NbS4 (space group C2/c, No. 15), n-type carriers by r2SCAN+SOC (remark: The undoped crystal's own electrons and holes change the coefficient by 10 μV/K or more up to 10¹⁸ per cm³ at 900 K, and the second set's often at heavier doping and lower temperature too. Those values hang on the gap, and on giving electrons and holes the same relaxation time. r2SCAN usually makes a gap too narrow) -> maximum S²σ/τ at 300 K 13 ×10¹⁰ W/(m K² s), maximum S²σ/τ at 600 K 31 ×10¹⁰ W/(m K² s), maximum S²σ/τ at 900 K 41 ×10¹⁰ W/(m K² s)